Simulation summary

Nb2Co2Al (C2/m) was studied in PET-OMat-S (machine-learned potential), where its unit-cell volume (Z = 2) equals 145.3 Å³ and its volume per atom equals 14.53 Å³.

Hf2OsIn (P4/mmm) was studied in DFT-HSE06, where its unit-cell volume equals 79.08 Å³, its number of atoms in the cell equals 4 and its volume per atom equals 19.77 Å³.

rutile SnO2 (P42/mnm) was studied in HSEsol, where its volume of the conventional unit cell equals 70.66 Å³, its number of atoms in the cell equals 6 and its volume per atom equals 11.78 Å³.

Within r2SCAN+rVV10, KMn4As3 (R-3m) is found to have a cell volume (hexagonal axes) of 522.5 Å³ and a number of atoms in the cell of 24.

B7O9F3 (C2) was studied in DFT-PBE, where its volume of the unit cell equals 1050 Å³ and its number of atoms in the cell equals 38.

Ti3Cu4 (I4/mmm) was studied in DFT-PBE, where its volume of the conventional unit cell (14 atoms) equals 197.0 Å³ and its volume per atom equals 14.07 Å³.

Within SevenNet-0 (machine-learned potential), Li5Mg (P-62m) is found to have a unit cell volume (Z = 1) of 119.6 Å³ and a volume per atom of 19.93 Å³.

Within mBEEF, BaLaCoS4 (I4mm) is found to have a unit cell volume of 325.1 Å³ and a number of atoms in the cell of 14.